triclinic K4NiP2S8 [P-1, No. 2]
functional: HSE06
unit cell volume: 406.7 Å³
number of atoms in the cell: 15
volume per atom: 27.11 Å³

hexagonal WNbCSn [P-6m2, No. 187]
functional: PET-MAD-S 1.6 (machine-learned potential)
volume of the unit cell: 121.9 Å³
number of formula units Z: 2
volume per atom: 15.24 Å³

trigonal Bi4OTe3IF3 [P3m1, No. 156]
functional: r²SCAN
unit cell volume: 311.0 Å³
number of atoms in the cell: 12

Sc4MnPd2Zn [R-3m]
functional: PET-OMat-S (machine-learned potential)
conventional cell volume (hexagonal axes, 24 atoms): 424.3 Å³
volume per atom: 17.68 Å³